{"formula": "Pr3Cu4Sn4", "sg": "Immm", "xc": "DFT (r2SCAN)", "lowest principal resistivity ρ_min at 300 K (phonon scattering only) [uOhm cm]": 16.73}
{"formula": "Sr4PdCu3", "sg": "Pmm2", "xc": "DFT (r2SCAN)", "lowest principal resistivity ρ_min at 300 K (phonon scattering only) [uOhm cm]": 10.87}
{"formula": "TiNbB4", "sg": "Immm", "xc": "DFT (PBEsol)", "lowest principal resistivity ρ_min at 300 K (phonon scattering only) [uOhm cm]": 5.10, "ρ_max/ρ_min over crystal directions": 1.13, "electron-phonon resistivity at 77 K in the Ziman approximation [uOhm cm]": 0.22, "temperature coefficient of resistivity (TCR) due to electron-phonon scattering at 300 K [% per K]": 0.512, "electron momentum relaxation time at 300 K (Drude model) [fs]": 20.9, "DFT-PBEsol intraband plasma frequency [eV]": 6.61}
{"formula": "TiNb3C4", "sg": "Cmmm", "xc": "DFT (PBEsol)", "lowest principal resistivity ρ_min at 300 K (phonon scattering only) [uOhm cm]": 17.40, "ρ_max/ρ_min over crystal directions": 1.02, "electron-phonon resistivity at 77 K in the Ziman approximation [uOhm cm]": 1.43, "temperature coefficient of resistivity (TCR) due to electron-phonon scattering at 300 K [% per K]": 0.449, "electron momentum relaxation time at 300 K (Drude model) [fs]": 6.8, "DFT-PBEsol intraband plasma frequency [eV]": 6.41}
{"formula": "HgPb4", "sg": "R-3m", "xc": "DFT (PBEsol)", "lowest principal resistivity ρ_min at 300 K (phonon scattering only) [uOhm cm]": 20.99, "ρ_max/ρ_min over crystal directions": 1.07, "electron-phonon resistivity at 77 K in the Ziman approximation [uOhm cm]": 5.24, "temperature coefficient of resistivity (TCR) due to electron-phonon scattering at 300 K [% per K]": 0.336, "electron momentum relaxation time at 300 K (Drude model) [fs]": 3.4, "DFT-PBEsol intraband plasma frequency [eV]": 8.14}